Pd₃PtSe₄ (P4₂/m, #84) was studied in r2SCAN, where its K0 equals 105 GPa.
SrAl₂ (Imma, #74) was studied in r2SCAN, where its K0 equals 47 GPa.
Ti₂VPd (P4/mmm, #123) was studied in PBEsol, where its K0 equals 164 GPa.
Within PBEsol, ordered Ge₀.₅Si₀.₅O₂ (Cmmm, #65) is found to have a K0 of 262 GPa.
AlVMoO₇ (Pnma, #62) was studied in r2SCAN+U, where its K0 equals 88 GPa.
hcp Mg (P63/mmc) was studied in PBE, where its K0 equals 36 GPa. In the lab, it shows a bulk modulus of 35.3 GPa (300 K).
YGe₃ (Cmcm, #63) was studied in r2SCAN, where its K0 equals 80 GPa.
CaMg₅Cu₂ (Immm, #71) was studied in r2SCAN, where its K0 equals 44 GPa.